Computed values

Zr$_{4}$Nb$_{2}$Au$_{3}$C$_{3}$ [C2/c]; r²SCAN; energy above hull 62 meV/atom; cohesive energy 6.42 eV/atom; states at Fermi level 0.57 per eV per atom; unenhanced Sommerfeld coefficient 16.0 mJ/(mol K²); density 10 g/cm³; formation energy with spin-orbit coupling -0.707 eV/atom
NiSbAs [P2$_{1}$/c]; r²SCAN; lowest optical phonon at the zone centre (negative if imaginary) 62.25 cm⁻¹; mean linear thermal expansion coefficient at 300 K 9.686 10⁻⁶/K; mean Grüneisen parameter at 300 K 1.486; heat capacity at constant pressure at 300 K 72.12 J/(mol K); entropy at 298.15 K 98.16 J/(mol K)
CoNiAgAl$_{3}$ [I4/mmm]; PBEsol+DMFT; electronic heat capacity coefficient γ 9.960 mJ/(mol K²)
CeMgGeH [P4/nmm]; r²SCAN; energy above hull 0.0 meV/atom; cohesive energy 3.69 eV/atom; states at Fermi level 0.03 per eV per atom; unenhanced Sommerfeld coefficient 0.24 mJ/(mol K²); density 5.38 g/cm³
Ti4W2Ge5 [Ibam]; r²SCAN; energy above hull 52 meV/atom; cohesive energy 5.36 eV/atom; states at Fermi level 0.49 per eV per atom; unenhanced Sommerfeld coefficient 12.6 mJ/(mol K²); density 8.88 g/cm³; formation energy with spin-orbit coupling -0.435 eV/atom
Cr4IrRhSi2 [P-4m2]; PBEsol+DMFT; electronic heat capacity coefficient γ 44.752 mJ/(mol K²)
TiO$_{2}$–La$_{2}$O$_{3}$ glass (95.8 mol% TiO$_{2}$, 4.2 mol% La$_{2}$O$_{3}$); r2SCAN+rVV10 (remark: a learned potential made the glass); vibrational entropy at 300 K 2.12 k_B per atom; zero-point energy 73.3 meV/atom
ZrTiSi [P$\bar{6}$2m]; PBEsol+DMFT; electronic heat capacity coefficient γ 4.557 mJ/(mol K²)
IrAsO$_{4}$ [I4$_{1}$md]; r²SCAN; energy above hull 100 meV/atom; cohesive energy 4.55 eV/atom; states at Fermi level 0.28 per eV per atom; unenhanced Sommerfeld coefficient 3.90 mJ/(mol K²); density 8.93 g/cm³; formation energy with spin-orbit coupling -1.006 eV/atom
Ca$_{3}$Zn$_{3}$In$_{8}$ [Immm]; r²SCAN; energy above hull 64 meV/atom; cohesive energy 2.47 eV/atom; states at Fermi level 0.31 per eV per atom; unenhanced Sommerfeld coefficient 10.4 mJ/(mol K²); density 6.14 g/cm³
La₃MnAlS₇ [P6₃]; r²SCAN; vibrational entropy (50 K) 37 J/(mol K); vibrational entropy (100 K) 121 J/(mol K); vibrational entropy (200 K) 268 J/(mol K); vibrational entropy (298 K) 372 J/(mol K); vibrational entropy (600 K) 571 J/(mol K); vibrational entropy (1000 K) 722 J/(mol K)
GaVO$_{2}$ [C2/m]; r2SCAN+U; energy above hull 179 meV/atom; states at Fermi level 0.06 per eV per atom; unenhanced Sommerfeld coefficient 0.52 mJ/(mol K²); density 5.51 g/cm³